Calculated properties

Cd(BF4)F (space group C2/c, monoclinic) was studied in r2SCAN meta-GGA, where its dNN(B–F) equals 1.40 Å and its dNN(Cd–F) equals 2.09 Å.
Within r²SCAN+rVV10, Sr6IrBi2 (space group P-62m, hexagonal) (remark: metallic, and in good metals electrons carry most of the heat) is found to have a Pugh's ratio B/G of 1.73, a longitudinal wave speed cL of 3.14 km/s, a sound velocity vT (shear mode) of 1.80 km/s, an average sound velocity of 2.00 km/s, a θD of 181 K and a minimum lattice contribution to the thermal conductivity of 0.35 W m⁻¹ K⁻¹.
Within r²SCAN+rVV10, Y2C electride (space group R-3m) is found to have an Y c-axis RMS displacement at 298 K of 0.074 Å, a 298 K rms displacement ⟨u_⊥c²⟩^(1/2) of yttrium atoms of 0.078 Å, a C c-axis RMS displacement at 298 K of 0.091 Å and a 298 K rms displacement ⟨u_⊥c²⟩^(1/2) of carbon atoms of 0.084 Å.
Bi vacancy in Bi2(SeO3)3 (space group P21/c) (site 4e at 0.33 0.13 0.69, in the growth that favours it most) was studied in r²SCAN with HSE06 band edges, where its ΔEf(q = +2) with the Fermi energy at the VBM equals 2.86 eV and its ΔEf(q = -3) with the Fermi energy at the VBM equals 8.29 eV.
ErPt3Al5 (space group Pnma, orthorhombic) was studied in r2SCAN meta-GGA, where its single-crystal elastic constant C11 equals 196 GPa, its single-crystal elastic constant C12 equals 113 GPa, its single-crystal elastic constant C13 equals 120 GPa, its single-crystal elastic constant C22 equals 224 GPa, its single-crystal elastic constant C23 equals 106 GPa and its single-crystal elastic constant C33 equals 203 GPa.
Mobile electrons in Cs2Hg3Ge2S8 (space group P-1, triclinic) was studied in HSE06 + SOC, where its peak thermoelectric power factor per relaxation time at 300 K equals 4.4 ×10¹⁰ W/(m K² s), its peak thermoelectric power factor per relaxation time at 600 K equals 11 ×10¹⁰ W/(m K² s) and its peak thermoelectric power factor per relaxation time at 900 K equals 19 ×10¹⁰ W/(m K² s).
RhPdZnIn (space group F-43m, cubic) was studied in r2SCAN meta-GGA, where its mean net atomic charge of Rh from Bader analysis equals -0.64 e, its mean net atomic charge of Pd from Bader analysis equals -0.53 e, its mean net atomic charge of Zn from Bader analysis equals 0.45 e and its mean net atomic charge of In from Bader analysis equals 0.71 e.
Within MACE-MPA-0 (machine-learned potential), Pb4STe3 (space group C2/m, monoclinic) (+1.5% strain along the [010] axis, no transverse cell relaxation) is found to have a strain energy Es of 1.504 meV/atom and a tension-positive uniaxial stress of 0.955 GPa.
A neutral magnesium vacancy defect (Vac_Mg) in Mg2Mn3ScS8 (space group C2/m, monoclinic) (Mg-rich regime) was studied in r2SCAN meta-GGA, where its formation energy without structural relaxation equals 4.22 eV and its Δμ_tot equals -1.1 Bohr magnetons.
Pt5GaSb (space group P4/mmm, tetragonal) was studied in r2SCAN meta-GGA, where its calculated energy gap equals 0.00 eV.
Y2MgHf (space group P4/mmm, tetragonal) was studied in r2SCAN meta-GGA, where its volume per atom equals 27.4 Å^3/atom.
Within r2SCAN meta-GGA, ZrAuGe (space group Pnma, orthorhombic) is found to have an interband part of Im ε(ω) at a photon energy of 0.5 eV of 45, an interband part of Im ε(ω) at a photon energy of 0.75 eV of 33, an interband part of Im ε(ω) at a photon energy of 1 eV of 23, an interband part of Im ε(ω) at a photon energy of 1.25 eV of 21, an interband part of Im ε(ω) at a photon energy of 1.5 eV of 22 and an interband part of Im ε(ω) at a photon energy of 2 eV of 22.
Within r2SCAN meta-GGA, NpSi3 (space group Pm-3m, cubic) is found to have a 400–700 nm absorption cross section per volume of a sphere in water in the small-particle limit of 10 μm²/μm³ and a 700–1350 nm absorption cross section per volume of a sphere in water in the small-particle limit of 2.0 μm²/μm³.
Within r2SCAN meta-GGA, BaAuO2 (space group C2/m, monoclinic) is found to have a calculated energy gap of 1.53 eV.
CsPu3O9 (space group P-1, triclinic) was studied in r²SCAN+U, where its electric field gradient Vzz at Cs equals 9.17 ×10²¹ V/m², its ηQ(Cs) equals 0.20, its abs(CQ) for Cs equals 0.761 MHz and its highest nuclear quadrupole resonance frequency of cesium equals 0.162 MHz.
A silicon-on-hafnium antisite defect adjacent to silicon-site boron (Si_Hf–B_Si) in hafnon (HfSiO4) was studied in PBE0, where its metastable (+1/0) donor level above the valence band equals 0.86 eV.
Within r2SCAN meta-GGA, Y3SiS2 (space group Immm, orthorhombic) is found to have a 400–700 nm absorption cross section per volume of a sphere in water in the small-particle limit of 16 μm²/μm³ and a 700–1350 nm absorption cross section per volume of a sphere in water in the small-particle limit of 15 μm²/μm³.
Within r2SCAN meta-GGA, CrAg4 (space group P-1, triclinic) (cell parameters taken from CrPt4) is found to have a net magnetic moment μ of 0.00 μ_B/atom.
Within r2SCAN meta-GGA, Y4Pt3Sn (space group Pmm2, orthorhombic) is found to have a L* of 73, a CIELAB a* (+ red, − green) of 2, a b* of 0.00 and a C* of 2.
Within BEEF-vdW, on RPBE's structures, the (0001) surface plane of PaPt3 (space group P63/mmc, hexagonal) (slab: large) is found to have a H adsorption energy (BEEF-vdW) of 0.00 eV, a S adsorption energy (BEEF-vdW) of -1.443 eV and a hydrogen adsorption energy minus sulfur adsorption energy with the BEEF-vdW functional of 1.44 eV.
RbHgIF2 (space group P21/m, monoclinic) was studied in r²SCAN+rVV10, where its volume per atom equals 26.9 Å^3/atom.
Within r2SCAN meta-GGA, TaP2O7 (space group P21) is found to have a DOS effective mass md* of the conduction band of 2.2 mₑ, a 300 K effective density of conduction-band states NC of 8.1e+19 cm^-3, a gap to the next-higher conduction band in the same spin channel of 0.03 eV, an E_CBM(opposite spin) − E_CBM of 0.43 eV, a hole mass of 8.6 mₑ and a hole DOS mass mdh of 4.5 mₑ.
Within RPA@r²SCAN, W2NiPt (space group P4/mmm, tetragonal) is found to have a total-energy difference E − E(ordered Pmmm) of -11.11 meV/atom.
Sc6GeP2Te3 (space group C2/m, monoclinic) was studied in r2SCAN meta-GGA, where its electronic density of states at the Fermi level N(EF) equals 0.39 per eV per atom.
Within HSE06 hybrid DFT, Cs2RbBiTe3 (space group Pnma) is found to have a calculated minimum direct band gap of 1.80 eV and a calculated Eg^SOC of 1.20 eV.
Within r²SCAN+rVV10 shifted to the HSE06 gap, K2NbI2Br4 (space group C2/m, monoclinic) is found to have a static refractive index n(0) of 2.08, an electronic contribution to the dielectric constant of 4.32, a RI at 589 nm of 2.27, a Δn (long-wavelength limit) of 0.167, a Δn at 589 nm of 0.333 and a lowest photon energy with direct absorption coefficient α_dir ≥ 1 μm⁻¹ of 1.64 eV.
Fm-3m MgO(100) on F-43m AlSb(110) was studied in r²SCAN+rVV10, where its work of separation equals 0.44 J/m2, its smallest cross-interface atomic separation equals 1.82 Å and its interface dipole potential step ΔV equals -2.10 eV.
HfZrAs2Se2 (space group Imm2) was studied in r2SCAN meta-GGA (remark: metallic, and in good metals electrons carry most of the heat), where its Pugh's ratio B/G equals 1.46, its longitudinal wave speed cL equals 4.99 km/s, its sound velocity vT (shear mode) equals 2.99 km/s, its average sound velocity equals 3.30 km/s, its θD equals 360 K and its minimum lattice contribution to the thermal conductivity equals 0.82 W m⁻¹ K⁻¹.
Within r2SCAN meta-GGA, Li3TmAs2 (space group P-3m1, trigonal) is found to have an electric field gradient Vzz at As of 0.77 ×10²¹ V/m², a ηQ(As) of 0.00, an abs(CQ) for As of 5.76 MHz and a highest nuclear quadrupole resonance frequency of arsenic of 2.88 MHz.
Within HISS, Sc6FeSe2 (space group P-62m) is found to have a calculated energy gap of 0.00 eV.
LaAu6In2 (space group Immm, orthorhombic) was studied in r2SCAN meta-GGA, where its ħω_p (intraband, unscreened) equals 4.33 eV, its minimum unscreened plasma energy over polarizations equals 4.11 eV, its lowest plasmon energy equals 10.22 eV, its plasmonic quality factor −ε1/ε2 at 633 nm equals 0.50, its opaque-surface solar absorptance α_sol equals 32 % and its T_lum (film thickness 10 nm) equals 25 %.
CaZr2Ir3 (space group P4/mmm, tetragonal) was studied in r2SCAN meta-GGA, where its PDOS(EF) of calcium 3d orbitals per eV per atom of Ca equals 0.18, its PDOS(EF) of zirconium 4d orbitals per eV per atom of Zr equals 0.40 and its PDOS(EF) of iridium 5d orbitals per eV per atom of Ir equals 0.51.